zinc selenide, V_Zn–Li_Zn center by HSE06 (remark: Li_Zn–v_Zn can rearrange into a lower defect) => binding energy of the complex (> 0 is attractive) for Fermi level in the middle of the gap -0.71 eV, binding energy of the complex (> 0 is attractive) for Fermi level at the conduction band minimum -0.85 eV, binding energy of the complex (> 0 is attractive) for neutral pair from neutral constituents 0.70 eV
β-Ga2O3 (space group C2/m), Be on Ga's site next to Be on Ga's site by HSE06 => binding energy of the complex (> 0 is attractive) for Fermi level in the middle of the gap -0.31 eV, binding energy of the complex (> 0 is attractive) for Fermi level at the conduction band minimum -0.31 eV, binding energy of the complex (> 0 is attractive) for neutral pair from neutral constituents 0.07 eV